Q: What does r2SCAN with HSE06 band edges give for Sr on Rb's site in RbHSO4 (Pc) (site 2a at 0.25 0.42 0.33) (remark: further charges may be stable)?
A: The zero-phonon line (ZPL) for hole capture at q = 0 is 4.24 eV, the Franck–Condon relaxation energy on hole trapping by the 0 charge state is 3.79 eV, the mean phonon energy of the q → q + 1 hole-capture transition with q = 0 is 60 meV, the lower bound on the Huang–Rhys factor S for hole capture in charge state 0 is 63.1 and the classical energy barrier for hole capture by multiphonon emission at charge 0 is 0.01 eV.

Q: What does r2SCAN with HSE06 band edges give for N on S's site in SnS2 (Fd-3m)?
A: The zero-phonon line (ZPL) for hole capture at q = -1 is 1.35 eV, the Franck–Condon relaxation energy on hole trapping by the -1 charge state is 0.58 eV, the mean phonon energy of the q → q + 1 hole-capture transition with q = -1 is 25 meV, the lower bound on the Huang–Rhys factor S for hole capture in charge state -1 is 22.6, the classical energy barrier for hole capture by multiphonon emission at charge -1 is 0.26 eV and the PL band maximum ħω_max for radiative capture of a VBM hole in charge state -1 is 0.77 eV.

Task: estimate the r2SCAN with HSE06 band edges result for V_N in anosovite-type Ta3N5 (site 8f at 0 0.05 0.12) (remark: further charges may be stable).
Answer: zero-phonon line (ZPL) for hole capture at q = +1 1.82 eV, Franck–Condon relaxation energy on hole trapping by the +1 charge state 0.50 eV, mean phonon energy of the q → q + 1 hole-capture transition with q = +1 49 meV, lower bound on the Huang–Rhys factor S for hole capture in charge state +1 10.3, classical energy barrier for hole capture by multiphonon emission at charge +1 0.87 eV and PL band maximum ħω_max for radiative capture of a VBM hole in charge state +1 1.32 eV

Task: estimate the r2SCAN with HSE06 band edges result for Al on Zr's site in Zr3O3N2 (Cmcm) (site 4c at 0 0.19 0.25) (remark: further charges may be stable).
Answer: zero-phonon line (ZPL) for electron capture at q = 0 3.42 eV, structural relaxation energy after a defect of charge 0 captures an electron 0.83 eV, mean phonon energy Eph for capture of an electron by the 0 charge state 64 meV, HR factor S, lower limit (e⁻ capture, charge state 0) 12.9, classical electron capture barrier for charge state 0 2.02 eV and luminescence peak if a centre of charge 0 captures an electron radiatively 2.59 eV

Q: What does r2SCAN+rVV10 with HSE06 band edges give for Br_Se in 2H-MoSe2?
A: The zero-phonon line (ZPL) for hole capture at q = 0 is 1.03 eV, the Franck–Condon relaxation energy on hole trapping by the 0 charge state is 0.10 eV, the mean phonon energy of the q → q + 1 hole-capture transition with q = 0 is 26 meV, the lower bound on the Huang–Rhys factor S for hole capture in charge state 0 is 3.8, the classical energy barrier for hole capture by multiphonon emission at charge 0 is 2.17 eV and the PL band maximum ħω_max for radiative capture of a VBM hole in charge state 0 is 0.93 eV.

Task: estimate the r2SCAN with HSE06 band edges result for Ba_i in BaNiO2 (barium nickel oxide) (#63) (remark: further charges may be stable).
Answer: zero-phonon line (ZPL) for hole capture at q = +1 1.52 eV and classical energy barrier for hole capture by multiphonon emission at charge +1 0.07 eV

Q: What does r2SCAN with HSE06 band edges give for S vacancy in Rb2Cu2TiS4 (P42/mcm) (remark: further charges may be stable)?
A: The zero-phonon line (ZPL) for hole capture at q = 0 is 1.64 eV, the Franck–Condon relaxation energy on hole trapping by the 0 charge state is 0.52 eV, the mean phonon energy of the q → q + 1 hole-capture transition with q = 0 is 15 meV and the PL band maximum ħω_max for radiative capture of a VBM hole in charge state 0 is 1.12 eV.

Task: estimate the HSE06 result for Cl on O's site in TiSn3O8 (Immm) (site 8m at 0.24 0 0.19) (remark: further charges may be stable).
Answer: zero-phonon line (ZPL) for hole capture at q = 0 3.18 eV, Franck–Condon relaxation energy on hole trapping by the 0 charge state 0.93 eV, mean phonon energy of the q → q + 1 hole-capture transition with q = 0 75 meV, lower bound on the Huang–Rhys factor S for hole capture in charge state 0 12.4, classical energy barrier for hole capture by multiphonon emission at charge 0 1.35 eV and PL band maximum ħω_max for radiative capture of a VBM hole in charge state 0 2.24 eV

Q: What does r2SCAN with HSE06 band edges give for N_O in AuAsO4 (#15) (site 8f at 0.02 0.23 0.07)?
A: The zero-phonon line (ZPL) for hole capture at q = -1 is 2.77 eV, the Franck–Condon relaxation energy on hole trapping by the -1 charge state is 1.16 eV, the mean phonon energy of the q → q + 1 hole-capture transition with q = -1 is 34 meV, the lower bound on the Huang–Rhys factor S for hole capture in charge state -1 is 34.6, the classical energy barrier for hole capture by multiphonon emission at charge -1 is 0.56 eV and the PL band maximum ħω_max for radiative capture of a VBM hole in charge state -1 is 1.61 eV.

Task: estimate the r2SCAN+rVV10 with HSE06 band edges result for V_S in Sr2SnS4 (strontium tin sulfide) (#40) (site 4b at 0.25 0.07 0.81) (remark: further charges may be stable).
Answer: zero-phonon line (ZPL) for electron capture at q = +2 2.23 eV, structural relaxation energy after a defect of charge +2 captures an electron 1.05 eV, mean phonon energy Eph for capture of an electron by the +2 charge state 19 meV, classical electron capture barrier for charge state +2 0.33 eV, luminescence peak if a centre of charge +2 captures an electron radiatively 1.18 eV and emission linewidth at 300 K for electron capture by the +2 charge state 0.56 eV

Q: What does r2SCAN with HSE06 band edges give for Zn vacancy in BaZnF4 (Cmc21) (remark: further charges may be stable)?
A: The zero-phonon line (ZPL) for electron capture at q = -1 is 4.85 eV, the structural relaxation energy after a defect of charge -1 captures an electron is 1.68 eV, the mean phonon energy Eph for capture of an electron by the -1 charge state is 60 meV, the HR factor S, lower limit (e⁻ capture, charge state -1) is 28.1, the classical electron capture barrier for charge state -1 is 1.50 eV and the luminescence peak if a centre of charge -1 captures an electron radiatively is 3.17 eV.

Q: What does r2SCAN with HSE06 band edges give for Li_Mg in MgAgAsO4 (#82) (remark: further charges may be stable)?
A: The zero-phonon line (ZPL) for electron capture at q = 0 is 1.94 eV, the structural relaxation energy after a defect of charge 0 captures an electron is 0.95 eV, the mean phonon energy Eph for capture of an electron by the 0 charge state is 62 meV, the HR factor S, lower limit (e⁻ capture, charge state 0) is 15.3, the classical electron capture barrier for charge state 0 is 0.26 eV and the luminescence peak if a centre of charge 0 captures an electron radiatively is 0.99 eV.

Task: estimate the r2SCAN with HSE06 band edges result for Si_i in hexagonal La2O3 (remark: further charges may be stable).
Answer: zero-phonon line (ZPL) for hole capture at q = +2 2.71 eV, Franck–Condon relaxation energy on hole trapping by the +2 charge state 1.20 eV, mean phonon energy of the q → q + 1 hole-capture transition with q = +2 64 meV, lower bound on the Huang–Rhys factor S for hole capture in charge state +2 18.7, classical energy barrier for hole capture by multiphonon emission at charge +2 0.48 eV and PL band maximum ħω_max for radiative capture of a VBM hole in charge state +2 1.51 eV

Task: estimate the r2SCAN with HSE06 band edges result for Se on Zn's site in Zn3SeS2 (Cc) (site 4a at 0.02 0.41 0.01).
Answer: zero-phonon line (ZPL) for hole capture at q = -1 2.00 eV, Franck–Condon relaxation energy on hole trapping by the -1 charge state 0.94 eV, mean phonon energy of the q → q + 1 hole-capture transition with q = -1 14 meV, lower bound on the Huang–Rhys factor S for hole capture in charge state -1 68.8, classical energy barrier for hole capture by multiphonon emission at charge -1 0.30 eV and PL band maximum ħω_max for radiative capture of a VBM hole in charge state -1 1.06 eV

Q: What does r2SCAN with HSE06 band edges give for N_i in Sr2NbN3 (strontium niobium nitride) (#15) (remark: further charges may be stable)?
A: The zero-phonon line (ZPL) for hole capture at q = -1 is 2.25 eV, the Franck–Condon relaxation energy on hole trapping by the -1 charge state is 0.64 eV, the mean phonon energy of the q → q + 1 hole-capture transition with q = -1 is 77 meV, the lower bound on the Huang–Rhys factor S for hole capture in charge state -1 is 8.4, the classical energy barrier for hole capture by multiphonon emission at charge -1 is 1.00 eV and the PL band maximum ħω_max for radiative capture of a VBM hole in charge state -1 is 1.60 eV.

Task: estimate the HSE06 result for Cl_S in tungstenite (WS2) (#194).
Answer: zero-phonon line (ZPL) for hole capture at q = 0 1.11 eV, Franck–Condon relaxation energy on hole trapping by the 0 charge state 0.42 eV, mean phonon energy of the q → q + 1 hole-capture transition with q = 0 23 meV, lower bound on the Huang–Rhys factor S for hole capture in charge state 0 17.9, classical energy barrier for hole capture by multiphonon emission at charge 0 0.28 eV and PL band maximum ħω_max for radiative capture of a VBM hole in charge state 0 0.68 eV

Task: estimate the r2SCAN with HSE06 band edges result for Zr_Nd in NdB3O6 (#15).
Answer: zero-phonon line (ZPL) for hole capture at q = 0 4.71 eV, Franck–Condon relaxation energy on hole trapping by the 0 charge state 1.05 eV, mean phonon energy of the q → q + 1 hole-capture transition with q = 0 88 meV, lower bound on the Huang–Rhys factor S for hole capture in charge state 0 11.9, classical energy barrier for hole capture by multiphonon emission at charge 0 3.20 eV and PL band maximum ħω_max for radiative capture of a VBM hole in charge state 0 3.66 eV

Q: What does r2SCAN+rVV10 with HSE06 band edges give for V_O in AgK5O2S (#123)?
A: The zero-phonon line (ZPL) for electron capture at q = +1 is 1.63 eV, the structural relaxation energy after a defect of charge +1 captures an electron is 0.52 eV, the mean phonon energy Eph for capture of an electron by the +1 charge state is 46 meV, the HR factor S, lower limit (e⁻ capture, charge state +1) is 11.3, the classical electron capture barrier for charge state +1 is 0.60 eV and the luminescence peak if a centre of charge +1 captures an electron radiatively is 1.11 eV.

Task: estimate the r2SCAN with HSE06 band edges result for C_i in rutile TiO2.
Answer: zero-phonon line (ZPL) for hole capture at q = +3 3.09 eV, Franck–Condon relaxation energy on hole trapping by the +3 charge state 0.77 eV, mean phonon energy of the q → q + 1 hole-capture transition with q = +3 87 meV, lower bound on the Huang–Rhys factor S for hole capture in charge state +3 8.9, classical energy barrier for hole capture by multiphonon emission at charge +3 1.75 eV and PL band maximum ħω_max for radiative capture of a VBM hole in charge state +3 2.32 eV

Q: What does r2SCAN with HSE06 band edges give for Mo on La's site in La6MoO12 (R-3) (remark: further charges may be stable)?
A: The zero-phonon line (ZPL) for hole capture at q = +2 is 2.84 eV, the Franck–Condon relaxation energy on hole trapping by the +2 charge state is 0.87 eV, the mean phonon energy of the q → q + 1 hole-capture transition with q = +2 is 72 meV, the lower bound on the Huang–Rhys factor S for hole capture in charge state +2 is 12.1, the classical energy barrier for hole capture by multiphonon emission at charge +2 is 1.12 eV and the PL band maximum ħω_max for radiative capture of a VBM hole in charge state +2 is 1.98 eV.

Task: estimate the r2SCAN with HSE06 band edges result for H_i in PdLaSbO6 (#149).
Answer: zero-phonon line (ZPL) for hole capture at q = 0 2.35 eV, Franck–Condon relaxation energy on hole trapping by the 0 charge state 1.11 eV, mean phonon energy of the q → q + 1 hole-capture transition with q = 0 43 meV, lower bound on the Huang–Rhys factor S for hole capture in charge state 0 25.5, classical energy barrier for hole capture by multiphonon emission at charge 0 0.35 eV and PL band maximum ħω_max for radiative capture of a VBM hole in charge state 0 1.25 eV

Task: estimate the r2SCAN with HSE06 band edges result for V_Te in RuAsTe (#14) (remark: further charges may be stable).
Answer: zero-phonon line (ZPL) for electron capture at q = +1 0.87 eV, structural relaxation energy after a defect of charge +1 captures an electron 0.08 eV, luminescence peak if a centre of charge +1 captures an electron radiatively 0.79 eV and emission linewidth at 300 K for electron capture by the +1 charge state 0.16 eV

Q: What does r2SCAN with HSE06 band edges give for As_i in chalcopyrite ZnSiAs2?
A: The zero-phonon line (ZPL) for electron capture at q = +1 is 1.00 eV and the structural relaxation energy after a defect of charge +1 captures an electron is 0.86 eV.

Task: estimate the r2SCAN with HSE06 band edges result for Se on Zn's site in CdZn4Se5 (R3m) (site 3a at 0 0 0.8) (remark: further charges may be stable).
Answer: zero-phonon line (ZPL) for hole capture at q = -2 1.57 eV, Franck–Condon relaxation energy on hole trapping by the -2 charge state 0.75 eV, PL band maximum ħω_max for radiative capture of a VBM hole in charge state -2 0.82 eV and luminescence band width at 300 K for capture of a hole by the defect with charge -2 0.47 eV